The W 4f level in Al5W [P6322, No. 182] (reference: tungsten, in space group 229) was studied in r2SCAN, where its binding energy below the Fermi energy equals 30.79 eV, its core-level binding energy shift equals -0.61 eV, its core-level shift excluding final-state screening equals -0.45 eV and its core-hole screening contribution to the binding energy shift equals -0.16 eV.